Computed values

V6IrSi (F4132) by r2SCAN -> density 8.34 g/cm3, decomposition energy (negative if stable) 1 meV/atom, cohesive energy per atom 5.51 eV atom⁻¹, N(EF) 0.76 per eV per atom
CdNiO2 (R-3m, No. 166) by r²SCAN+U -> density 7.66 g/cm3, decomposition energy (negative if stable) 68 meV/atom
Li3MgHf8Zr4N16 (C2/m, No. 12) by r2SCAN -> density 9.52 g/cm3, decomposition energy (negative if stable) 27 meV/atom, cohesive energy per atom 6.70 eV atom⁻¹, N(EF) 0.13 per eV per atom
amorphous In0.6Zn0.21Hf0.19O1.49 by r²SCAN+rVV10 (remark: a learned potential made the glass) -> density 7.263 g/cm3, E-modulus 105.346 GPa, mean cationic coordination number ⟨CN⟩ 5.475, mean bond length 2.123 Å, ΔE_form -2.172 eV atom⁻¹
ordered Cd0.2Zn0.8O (P3m1, No. 156) by r2SCAN -> density 5.96 g/cm3, decomposition energy (negative if stable) 45 meV/atom, cohesive energy per atom 3.61 eV atom⁻¹
Os2SiS3 (P-1, No. 2) by r²SCAN+rVV10 -> density 8.92 g/cm3, decomposition energy (negative if stable) 97 meV/atom, cohesive energy per atom 5.63 eV atom⁻¹
Pr5CuBi3 (P63/mcm, No. 193) by r²SCAN+rVV10 -> density 8.71 g/cm3
Mn3CuGa2 (P-3m1) by r2SCAN -> density 7.29 g/cm3, decomposition energy (negative if stable) 56 meV/atom, cohesive energy per atom 3.35 eV atom⁻¹, N(EF) 0.29 per eV per atom
Y4TaN5 (I4, No. 79) by r2SCAN -> density 7.36 g/cm3, decomposition energy (negative if stable) 63 meV/atom, cohesive energy per atom 6.61 eV atom⁻¹, N(EF) 0.22 per eV per atom
amorphous Si81Zr19 oxynitride with 64% N by r²SCAN+rVV10 (remark: a learned potential made the glass) -> density 3.380 g/cm3, E-modulus 167.821 GPa, mean cationic coordination number ⟨CN⟩ 4.299, mean bond length 1.823 Å, ΔE_form -1.799 eV atom⁻¹
Ta7Mo (Im-3m, No. 229) by r2SCAN -> density 16.02 g/cm3, decomposition energy (negative if stable) 37 meV/atom, cohesive energy per atom 7.70 eV atom⁻¹, N(EF) 1.14 per eV per atom
ordered Mg0.75Zn0.25O (Cmmm, No. 65) by r2SCAN -> density 4.46 g/cm3, decomposition energy (negative if stable) 22 meV/atom, cohesive energy per atom 4.86 eV atom⁻¹
PtAlO4 (Cmmm, No. 65) by r2SCAN -> density 8.00 g/cm3, decomposition energy (negative if stable) 39 meV/atom, cohesive energy per atom 5.09 eV atom⁻¹, N(EF) 0.41 per eV per atom
Mo32OS63 (P3m1, No. 156) by r²SCAN+rVV10 -> density 4.91 g/cm3, decomposition energy (negative if stable) 5 meV/atom, cohesive energy per atom 5.05 eV atom⁻¹
amorphous Hf0.51La0.24Nb0.2Zr0.05O1.98 by r²SCAN+rVV10 (remark: a learned potential made the glass) -> density 7.138 g/cm3, E-modulus 91.888 GPa, mean cationic coordination number ⟨CN⟩ 6.310, mean bond length 2.187 Å, ΔE_form -3.547 eV atom⁻¹
Sr2Ga3Sn (Fmmm) by r2SCAN -> density 5.12 g/cm3, decomposition energy (negative if stable) -11 meV/atom, cohesive energy per atom 3.19 eV atom⁻¹, N(EF) 0.23 per eV per atom